First-principles data

HfTaCo2 (#225), (331)-oriented surface by r²SCAN → γ_surf 2.61 J/m2
Hf2Ni2AlSb (I-42d), (010) surface, 10.5 Å film by LDA+U (remark: doubtful: it includes the strain energy of another functional's geometry) → γ_surf 2.17 J/m2
Bi6Cr2O15 (#37), (100)-oriented surface, top layer a half-occupied layer of O, then O by r²SCAN → γ_surf 0.62 J/m2
TaFeGe (#62), (210)-oriented surface by r²SCAN → γ_surf 1.75 J/m2